Calculated properties

Ca5CuO6 in C2/m, (131) face, outermost layer Ca5CuO6, subsurface Ca5CuO6, from the bulk band edges / r2SCAN / CBM depth below vacuum: 2.83 eV
LuCu2O4 in C2/c, (11-1) face, outermost layer O, subsurface LuO, from the bulk band edges / r2SCAN / CBM depth below vacuum: 4.78 eV
SrRuO3 in Cm, (110) surface, ending in Sr over O and Sr, from the bulk band edges / HSE06 / CBM depth below vacuum: 2.15 eV
SrAs2O6 in P-31m, (11-20) surface, ending in 2 O over O, from the bulk band edges / HSE06 / CBM depth below vacuum: 3.28 eV
Ba3SrRu2O9 in C2/c, (010) face, outermost layer 2 Ba (out of Ba2Ru2), subsurface 2 O, 2 O, 2 Ru (out of Ba2Ru2) and 4 O, from the bulk band edges / HSE06 / CBM depth below vacuum: 1.52 eV
Ba2TiS4 in Pnma, (100) surface, ending in S (out of BaS) over Ba (out of BaS), Ba, 2 S, S, Ti, Ti, S, 2 S, Ba, BaS, BaS and Ba, from the bulk band edges / HSE06 / CBM depth below vacuum: 2.27 eV
Ba4MnSn3O12 in Im-3m, (110) face, outermost layer a half layer of O, subsurface Ba2Sn2O2, from the bulk band edges / HSE06 / CBM depth below vacuum: 4.84 eV
SnZnS2, Cu_Zn center in a sheet, 1 in every 8 substituted / PBEsol (remark: doubtful) / CBM depth below vacuum: 5.64 eV